Computed values

BaAg₄ (space group C2/m), neutral Ba vacancy, Ba-rich regime | r²SCAN | formation energy E_f 3.23 eV
InGa₆P₇ (space group P1), neutral P vacancy (site 3 of 4), relative to the pure elements, supercell of 28 atoms | r²SCAN | formation energy E_f 3.97 eV
Ga₅AlN₆ (space group Pm), neutral Ga vacancy (site 5 of 5), relative to the pure elements, supercell of 24 atoms | AM05 (remark: doubtful: it includes the strain energy of another functional's geometry) | formation energy E_f 7.44 eV
La2ScPdO6 (space group C2/m), neutral H interstitial, 30-atom cell, from the pure elements | OFR2 (remark: doubtful: it includes the strain energy of another functional's geometry) | formation energy E_f -0.37 eV
Y2Co17 (space group R-3m), neutral Y vacancy, Y-rich | r²SCAN | formation energy E_f 4.18 eV
Mg₂Cd₃S₅ (space group R3m), neutral S vacancy (site 4 of 5), relative to the pure elements, supercell of 30 atoms | PET-OMat-S (machine-learned potential) | formation energy E_f 2.94 eV
K₂PtTe₂ (space group C2/m), neutral Pt vacancy, relative to the pure elements, supercell of 35 atoms | r²SCAN-L (remark: doubtful: it includes the strain energy of another functional's geometry) | formation energy E_f 1.89 eV
SrRh6GeAs3 (space group P-6m2), neutral As-on-Rh antisite (12-fold site), 33-atom cell, from the pure elements | MACE-MPA-0 (machine-learned potential) | formation energy E_f 1.86 eV
Cd₂OS (space group Cm), neutral S vacancy (site 1 of 2), relative to the pure elements, supercell of 32 atoms | r²SCAN+D3(BJ)-ATM | formation energy E_f 2.60 eV
AsSeS (space group P1), neutral As vacancy (site 2 of 2), relative to the pure elements, supercell of 36 atoms | r²SCAN+D4 (remark: doubtful) | formation energy E_f 1.16 eV
Y₆RuO₁₂ (space group R3̄), neutral H interstitial, relative to the pure elements, supercell of 38 atoms | PBEsol | formation energy E_f -1.30 eV
NdAu₂Al₃ (space group P6/mmm), neutral Al vacancy, Al-rich regime | r²SCAN | formation energy E_f 1.11 eV
YPt2Cu (space group P4/mmm), neutral H interstitial, 32-atom cell, from the pure elements | r²SCAN+D3(BJ) (remark: doubtful) | formation energy E_f 0.58 eV
In₄Sb₃As (space group P4̄3m), neutral Sb vacancy, Sb-rich regime | r²SCAN+rVV10 | formation energy E_f 2.45 eV
pyrite-type magnesium ditelluride, neutral Mg vacancy, Mg-rich regime | r²SCAN+rVV10 | formation energy E_f 3.66 eV
ScHfPd4Ga2 (space group P-6m2), neutral O interstitial, 32-atom cell, from the pure elements | HSE06 (remark: doubtful: it includes the strain energy of another functional's geometry) | formation energy E_f -2.43 eV
Ba₂ZnGa₄Ge₃ (space group P4̄m2), neutral Ga vacancy (site 2 of 3), relative to the pure elements, supercell of 30 atoms | MACE-MPA-0 (machine-learned potential) | formation energy E_f 0.18 eV
TiMo₃S₆Te₂ (space group P1), neutral S vacancy (site 5 of 6), relative to the pure elements, supercell of 24 atoms | rVV10 (remark: doubtful: it relaxed to a cell whose proportions differ from the given one's by over 8%) | formation energy E_f 3.37 eV
PrAg₂Ge₂ (space group I4/mmm), neutral Ag vacancy, Ag-rich regime | r²SCAN | formation energy E_f 0.56 eV
CaSc₂In₉ (space group P4/mmm), neutral Sc self-interstitial, relative to the pure elements, supercell of 24 atoms | HSE06 (remark: doubtful: it includes the strain energy of another functional's geometry) | formation energy E_f 1.95 eV
Ti₂MoAlC₂ (space group P6₃mc), neutral Al vacancy, relative to the pure elements, supercell of 48 atoms | PET-MAD-S 1.6 (machine-learned potential) | formation energy E_f 2.96 eV
Ti₂TaMo₂ (space group R3̄m), neutral Ti vacancy, relative to the pure elements, supercell of 35 atoms | r²SCAN+rVV10 | formation energy E_f 3.36 eV
LaCu₂O₄ (space group I4₁/a), neutral O vacancy, relative to the pure elements, supercell of 28 atoms | r²SCAN | formation energy E_f 2.40 eV
Hf3ZrO8 (space group Amm2), neutral O vacancy (site 1 of 6), 24-atom cell, from the pure elements | MACE-MPA-0+D3(BJ) (machine-learned potential) | formation energy E_f 6.12 eV
Ti₁₂InSn₃ (space group Pmmm), neutral Ti vacancy (site 1 of 5), relative to the pure elements, supercell of 32 atoms | OFR2 (remark: doubtful: it includes the strain energy of another functional's geometry) | formation energy E_f 1.74 eV
Ba₂H₃I (space group P3̄m1), neutral I vacancy, relative to the pure elements, supercell of 24 atoms | PBEsol | formation energy E_f 3.75 eV
Cu2S (space group P43212), neutral S vacancy, S-rich | r²SCAN | formation energy E_f 1.91 eV
Pb₇SnSe₃Te₅ (space group P1), neutral Pb vacancy (site 6 of 7), relative to the pure elements, supercell of 32 atoms | PET-OMat-S (machine-learned potential) | formation energy E_f 1.28 eV
Sc₆TeO₁₂ (space group R3̄), neutral Sc vacancy, Sc-rich regime | r²SCAN | formation energy E_f 13.61 eV
SrNb7O9 (space group P4/mmm), neutral Nb vacancy (site 1 of 3), 34-atom cell, from the pure elements | PBEsol | formation energy E_f 1.69 eV
Cu2Au6Al (space group Fmmm), neutral Au vacancy, site 8h at 0 0.35 0, Au-rich | r²SCAN | formation energy E_f 0.57 eV
TlCrOsO₆ (space group P312), neutral Tl self-interstitial, relative to the pure elements, supercell of 27 atoms | optPBE-vdW | formation energy E_f -0.21 eV